Calculated properties

amorphous Ge31In18S41Te10 by r2SCAN+rVV10 (remark: a learned potential made the glass) => harmonic phonon specific heat at 500 K 0.352 J/(g K), harmonic phonon specific heat at 600 K 0.355 J/(g K)
amorphous B0.45Si0.32Zr0.23O1.29N0.32 by r2SCAN+rVV10 (remark: a learned potential made the glass) => harmonic phonon specific heat at 100 K 0.228 J/(g K), harmonic phonon specific heat at 150 K 0.356 J/(g K), harmonic phonon specific heat at 200 K 0.465 J/(g K), harmonic phonon specific heat at 250 K 0.557 J/(g K), harmonic phonon specific heat at 300 K 0.635 J/(g K), harmonic phonon specific heat at 400 K 0.755 J/(g K)
amorphous SiO2–Y2O3 (91.9 mol% SiO2, 8.1 mol% Y2O3) by r2SCAN+rVV10 (remark: a learned potential made the glass) => harmonic phonon specific heat at 500 K 0.857 J/(g K), harmonic phonon specific heat at 600 K 0.911 J/(g K)
amorphous Ge18Ga5Te77 by r2SCAN+rVV10 (remark: a learned potential made the glass) => harmonic phonon specific heat at 100 K 0.175 J/(g K), harmonic phonon specific heat at 150 K 0.195 J/(g K), harmonic phonon specific heat at 200 K 0.204 J/(g K), harmonic phonon specific heat at 250 K 0.209 J/(g K), harmonic phonon specific heat at 300 K 0.211 J/(g K), harmonic phonon specific heat at 400 K 0.214 J/(g K)